Calculated properties

DFT-r2SCAN gives ZrPd3Ge2Si2 in Pm, monoclinic (with the lattice vectors of ZrCo3Ge2Si2) a θ_D^el of 327.2 K.
DFT-r2SCAN predicts that Zr3AlO in Cmcm, orthorhombic has a θ_D^el of 463.7 K.
HSE12 predicts that ScCu2Ga in P4/mmm, tetragonal has a θ_D^el of 257.9 K.
DFT-PBEsol gives Zn2AlPN4 in I-4, tetragonal a θ_D^el of 718.4 K.
DFT-PBEsol gives Cu2AuIn in P4/mmm, tetragonal a θ_D^el of 235.3 K.
optPBE-vdW gives Au2Se in P-3m1, trigonal a θ_D^el of 152.8 K.
DFT-PBEsol gives SrSn2S3 in P-3m1, trigonal a θ_D^el of 295.0 K.
DFT-PBEsol gives Sn2CGe in P-4m2, tetragonal a θ_D^el of 293.5 K.